NaInS2 in R-3m, no. 166; vdW-DF2; conventional cell volume (hexagonal axes) 280.5 Å³; number of atoms in the cell 12
Ti5Mo3 in P4/mmm, no. 123; PBEsol; conventional cell volume 126.1 Å³; number of atoms in the cell 8
NbAs in I4_1md, no. 109; PBEsol; conventional cell volume 137.0 Å³; number of formula units Z 4
CdZnS2 in I-42d, no. 122; r²SCAN; conventional cell volume 354.5 Å³; number of formula units Z 4; volume per atom 22.15 Å³
TiSnS4 in P3m1, no. 156; PBE+D3(BJ); conventional cell volume 123.8 Å³; number of formula units Z 1
BeCdHgTe3 in Cm, no. 8; PET-MAD-S 1.6 (machine-learned potential); conventional cell volume (12 atoms) 365.5 Å³; volume per atom 30.46 Å³
InSbS3 in Cmc21; SevenNet-l3i5+D3(BJ) (machine-learned potential); conventional cell volume 473.2 Å³; number of atoms in the cell 20; volume per atom 23.66 Å³
PdGaO2 in R-3m, no. 166; PBEsol; conventional cell volume (hexagonal axes, Z = 3) 134.5 Å³
TePI in P3m1, no. 156; vdW-DF3-opt1; conventional cell volume (3 atoms) 87.37 Å³
Y2Zr2O7 pyrochlore; r²SCAN; conventional cell volume (Z = 8) 1155 Å³
NaIn3P2S2 in P-4m2, no. 115; PET-OMAD-S (machine-learned potential); conventional cell volume 208.9 Å³; number of atoms in the cell 8; volume per atom 26.12 Å³
Ca3C in Cmme, no. 67; HISS; conventional cell volume (Z = 4) 476.4 Å³
HfSi2O6 in C222, no. 21; PET-OMAD-S+D3(BJ) (machine-learned potential); conventional cell volume 301.5 Å³; number of atoms in the cell 18
Hg3Te2F2 in I2_13, no. 199; vdW-DF-cx; conventional cell volume (Z = 4) 676.9 Å³
C2F6Se in P2_1/m, no. 11; rev-vdW-DF2; conventional cell volume 256.6 Å³; number of formula units Z 2; volume per atom 14.25 Å³
K2Li4UO6 in P-3m1, no. 164; PBEsol+U+D3(BJ); conventional cell volume (Z = 1) 167.2 Å³; volume per atom 12.86 Å³